DFT results

| Formula | Space group | Case | Theory | Result |
|---|---|---|---|---|
| tetragonal Co4 Ga8 Rh1 | P4/mmm | double counting: fixed, kelvin: 600 | r2SCAN+DMFT at 600 K with a fixed double counting | magnetic ions' share of the states at the poorer edge of the gap by DMFT, taken as 0 if there is no gap or a wide band sets it 0.00 % |
| cubic Al1 Co7 | Im-3m | double counting: fixed, bands: r2scan, kelvin: 600 | r2SCAN+DMFT at 600 K with a fixed double counting | magnetic ions' share of the states at the poorer edge of the gap by DMFT, taken as 0 if there is no gap or a wide band sets it 0.00 %; mean lasting moment of the Co atoms by DMFT 0.83 μB |
| monoclinic Co1 Hf1 Mn3 Sc1 | Cm | double counting: fixed, bands: pbesol, kelvin: 600 | PBEsol+DMFT at 600 K with a fixed double counting | magnetic ions' share of the states at the poorer edge of the gap by DMFT, taken as 0 if there is no gap or a wide band sets it 0.00 % |
| tetragonal Fe3 Ga14 La2 | I4mm | double counting: fixed, bands: r2scan, kelvin: 600 | r2SCAN+DMFT at 600 K with a fixed double counting | magnetic ions' share of the states at the poorer edge of the gap by DMFT, taken as 0 if there is no gap or a wide band sets it 0.00 % |
| Fe2Ni4N | Cmmm | double counting: fixed, bands: r2scan, kelvin: 600 | r2SCAN+DMFT at 600 K with a fixed double counting | magnetic ions' share of the states at the poorer edge of the gap by DMFT, taken as 0 if there is no gap or a wide band sets it 0.00 %; mean lasting moment of the Fe atoms by DMFT 2.54 μB |
| Mn2FeGa | Imm2 | - | r2SCAN+DMFT at 600 K with a fixed double counting | magnetic ions' share of the states at the poorer edge of the gap by DMFT, taken as 0 if there is no gap or a wide band sets it 0.00 %; mean lasting moment of the Mn atoms by DMFT 2.56 μB |
| orthorhombic C1 Cr3 P1 | Cmcm | double counting: fixed, bands: pbesol, kelvin: 600 | PBEsol+DMFT at 600 K with a fixed double counting | magnetic ions' share of the states at the poorer edge of the gap by DMFT, taken as 0 if there is no gap or a wide band sets it 0.00 % |
| monoclinic Ba1 O8 V3 | P21/m | - | PBEsol+DMFT at 600 K | magnetic ions' share of the states at the poorer edge of the gap by DMFT, taken as 0 if there is no gap or a wide band sets it 44 % |
| Co2PdTa4Se12 | C2/m | - | PBEsol+DMFT at 600 K with a fixed double counting | magnetic ions' share of the states at the poorer edge of the gap by DMFT, taken as 0 if there is no gap or a wide band sets it 0.00 % |
| Ba3Nb2Mo2O12 | R-3m | double counting: following, bands: r2scan, kelvin: 600 | r2SCAN+DMFT at 600 K | magnetic ions' share of the states at the poorer edge of the gap by DMFT, taken as 0 if there is no gap or a wide band sets it 0.00 % |
| cubic Laves phase TiCo2 | - | - | r2SCAN+DMFT at 600 K with a fixed double counting | magnetic ions' share of the states at the poorer edge of the gap by DMFT, taken as 0 if there is no gap or a wide band sets it 0.00 % |
| rhombohedral C8 Fe1 Nb4 Sc3 | R-3m | double counting: fixed, bands: r2scan, kelvin: 600 | r2SCAN+DMFT at 600 K with a fixed double counting | magnetic ions' share of the states at the poorer edge of the gap by DMFT, taken as 0 if there is no gap or a wide band sets it 0.00 % |
| ScMnSi | P-62m | double counting: fixed, kelvin: 600 | PBEsol+DMFT at 600 K with a fixed double counting | magnetic ions' share of the states at the poorer edge of the gap by DMFT, taken as 0 if there is no gap or a wide band sets it 0.00 % |
| Nb4Fe5Sb4 | P-43m | double counting: fixed, bands: r2scan, kelvin: 600 | r2SCAN+DMFT at 600 K with a fixed double counting | magnetic ions' share of the states at the poorer edge of the gap by DMFT, taken as 0 if there is no gap or a wide band sets it 4 % |
| calcite-type VBO3 | - | j: 0.2, double counting: following, bands: pbesol, kelvin: 600 | PBEsol+DMFT at 600 K with J = 0.2 eV | magnetic ions' share of the states at the poorer edge of the gap by DMFT, taken as 0 if there is no gap or a wide band sets it 91 % |
| tetragonal Ba3 O7 Ru2 | I4/mmm | - | PBEsol+DMFT at 600 K | magnetic ions' share of the states at the poorer edge of the gap by DMFT, taken as 0 if there is no gap or a wide band sets it 0.00 % |